According to r²SCAN, Ca4PBiBrCl (P2/m, No. 10) has a cell volume of 235.4 Å³, a number of atoms in the cell of 8 and a volume per atom of 29.43 Å³.
At the PET-OMAD-S (machine-learned potential) level, CaMg2WO6 (R3) shows a cell volume (hexagonal axes, 30 atoms) of 344.3 Å³.
At the PBEsol level, Au2Sn (P63/mmc, No. 194) shows a cell volume of 118.6 Å³ and a number of atoms in the cell of 6.
According to r²SCAN, HfSiO (P4/nmm, No. 129) has a cell volume of 77.70 Å³ and a number of formula units Z of 2.
According to r²SCAN, Li8ZrW6N12 (P-31m) has a cell volume of 251.4 Å³ and a number of formula units Z of 1.
At the HSE06 level, BeCdGe2As4 (I-4, No. 82) shows a cell volume of 358.8 Å³ and a number of formula units Z of 2.
At the LDA level, HfZrTa2V4Ge4 (I4mm) shows a cell volume of 364.3 Å³ and a number of formula units Z of 2.
At the PBEsol level, LiFeAs (lithium iron arsenide) (P4/nmm, No. 129) (remark: doubtful) shows a cell volume of 85.45 Å³ and a number of formula units Z of 2.
At the r²SCAN level, chalcopyrite-type zinc tin antimonide shows a cell volume of 505.4 Å³, a number of formula units Z of 4 and a volume per atom of 31.59 Å³.
At the PBEsol level, Pb2FeNbO6 (Fm-3m, No. 225) (remark: not the ground state; doubtful: two programs disagree under PBEsol) shows a cell volume of 504.5 Å³ and a number of formula units Z of 4.
According to r²SCAN, Hf2TaC3 (I4/mmm, No. 139) has a cell volume (12 atoms) of 143.6 Å³ and a volume per atom of 11.96 Å³.
According to r2SCAN-L, WNbC2 (Pmm2, No. 25) has a cell volume (Z = 1) of 44.27 Å³.
At the PBE level, TiNbSi2 (Immm, No. 71) shows a cell volume of 122.3 Å³ and a number of formula units Z of 2.
At the PET-OMat-S (machine-learned potential) level, TiNbO4 (I41md, No. 109) shows a cell volume (Z = 4) of 277.3 Å³.
At the r2SCAN+rVV10 level, CaRh4P2 (Cmmm, No. 65) shows a cell volume of 210.6 Å³ and a number of atoms in the cell of 14.
At the vdW-DF2 level, NbRuNiCu (Pmmm) shows a cell volume (4 atoms) of 58.23 Å³.
At the r2SCAN+U level, KCoIO6 (C2/c, No. 15) shows a cell volume (Z = 4) of 519.5 Å³.
According to r²SCAN, LiMn(PO4)(OH) (lithium manganese hydroxyphosphate) (P-1, No. 2) has a cell volume of 172.6 Å³, a number of formula units Z of 2 and a volume per atom of 9.590 Å³.
According to SCAN, PtAuNi2Si2 (P3m1, No. 156) has a cell volume (6 atoms) of 81.44 Å³.
At the r2SCAN+rVV10 level, Au2Cl3 (Fdd2) shows a cell volume of 958.8 Å³ and a number of atoms in the cell of 40.
At the r²SCAN level, Y4RuPt3 (P4/mmm, No. 123) shows a cell volume of 165.6 Å³, a number of atoms in the cell of 8 and a volume per atom of 20.70 Å³.
According to LDA, PtTeSe (Pmn21, No. 31) has a cell volume (Z = 2) of 134.8 Å³.
At the PBEsol level, La2Ag3Ga (Cm) shows a cell volume of 274.7 Å³ and a number of atoms in the cell of 12.
At the PBE level, perovskite NaSbO3 (Pnma) shows a cell volume (20 atoms) of 236.8 Å³ and a volume per atom of 11.84 Å³.